1. CdO [F-43m]: vdW-DF conventional cell volume (8 atoms) 142.4 Å³
2. LiSnBr3 [#11]: PBEsol cell volume V 310.5 Å³, number of formula units Z 2, volume per atom 31.05 Å³
3. In2AlAs3 [#9]: r2SCAN volume of the conventional unit cell 633.6 Å³, number of atoms in the cell 24
4. RbInO2 [#166]: r²SCAN+rVV10 volume of the unit cell (hexagonal axes) 183.6 Å³, number of atoms in the cell 12